DFT results

We ran GFN1-xTB (tight binding) on cubic Si4SnGe3 [Pm-3m, cubic] and found that its unit-cell volume is 150.8 Å³, its number of formula units Z is 1 and its volume per atom is 18.85 Å³.
When hexagonal VCoSn [P-62c, hexagonal] is calculated with DFT-PBE, the unit-cell volume is 273.1 Å³ and the number of formula units Z is 6.
When monoclinic RhSi31B16P16 [C2, monoclinic] is calculated with DFT-r2SCAN, the unit-cell volume (128 atoms) is 1947 Å³.
We ran DFT-r2SCAN on SiO2 [Cc] and found that its unit-cell volume is 361.3 Å³, its number of atoms in the cell is 24 and its volume per atom is 15.05 Å³.
When trigonal ScInN2 [P3m1, trigonal] is calculated with DFT-PBEsol, the unit-cell volume is 142.5 Å³, the number of atoms in the cell is 12 and the volume per atom is 11.88 Å³.
We ran DFT-r2SCAN on Fe2As [Pbcm] and found that its unit-cell volume (Z = 4) is 159.4 Å³ and its volume per atom is 13.28 Å³.
When tetragonal PdB2S4 [I4/m, tetragonal] is calculated with r2SCAN+rVV10, the unit-cell volume (Z = 2) is 226.2 Å³.
We ran DFT-PBEsol on tetragonal Li2FeNiO4 [I-4m2, tetragonal] and found that its unit-cell volume is 130.3 Å³ and its number of formula units Z is 2.
We ran MACE-MPA-0 (machine-learned potential) on Li4CuCl5 [R3m] and found that its unit-cell volume (hexagonal axes, 30 atoms) is 638.8 Å³ and its volume per atom is 21.29 Å³.
We ran DFT-PBEsol on cubic Ir7Ni [Fm-3m, cubic] and found that its unit-cell volume is 440.2 Å³, its number of formula units Z is 4 and its volume per atom is 13.76 Å³.
When rhombohedral Sn2PtS6 [R-3, rhombohedral] is calculated with HSE06+D3, the unit-cell volume (hexagonal axes) is 594.7 Å³, the number of atoms in the cell is 27 and the volume per atom is 22.03 Å³.
When ScPt7Ge2 [I4/mmm] is calculated with DFT-r2SCAN, the unit-cell volume (20 atoms) is 325.2 Å³ and the volume per atom is 16.26 Å³.
When monoclinic Ag2AcLaSe4 [P2/m, monoclinic] is calculated with DFT-PBEsol, the unit-cell volume (8 atoms) is 202.6 Å³.
When BaTeSe2 [P4mm] is calculated with DFT-r2SCAN, the unit-cell volume is 127.7 Å³, the number of atoms in the cell is 4 and the volume per atom is 31.91 Å³.
When AuCu3-type lanthanum tristannide is calculated with DFT-PBE, the unit-cell volume is 111.4 Å³ and the number of formula units Z is 1.
When trigonal manganese(II) fluorosulfate [P-3, trigonal] is calculated with MACE-MPA-0+D3(BJ) (machine-learned potential), the unit-cell volume is 173.6 Å³ and the number of atoms in the cell is 11.
We ran PET-MAD-S 1.6 (machine-learned potential) on orthorhombic thallium lead trichloride [Pnma, orthorhombic] and found that its unit-cell volume is 595.9 Å³ and its number of atoms in the cell is 20.
When tetragonal Ag4Al [I4/m, tetragonal] is calculated with EAM (force field), the unit-cell volume is 169.1 Å³ and the number of atoms in the cell is 10.
We ran PET-MAD-S 1.6 (machine-learned potential) on cubic cesium iodide [Fm-3m, cubic] and found that its unit-cell volume (Z = 4) is 469.0 Å³ and its volume per atom is 58.63 Å³.
We ran DFT (LDA) on Ga3Al2Sb5 [R3m] and found that its unit-cell volume (hexagonal axes, 30 atoms) is 841.1 Å³.
We ran r2SCAN+rVV10 on trigonal CsTlThCl6 [P-31c, trigonal] and found that its unit-cell volume (18 atoms) is 638.3 Å³ and its volume per atom is 35.46 Å³.
We ran DFT-r2SCAN on cubic VGa4 [Im-3m, cubic] and found that its unit-cell volume is 190.8 Å³ and its number of atoms in the cell is 10.
We ran PBE+U on MgO [Fm-3m] and found that its unit-cell volume is 78.42 Å³ and its number of atoms in the cell is 8.
When MgNi [Pm-3m] is calculated with DFT-r2SCAN, the unit-cell volume (2 atoms) is 27.44 Å³ and the volume per atom is 13.72 Å³.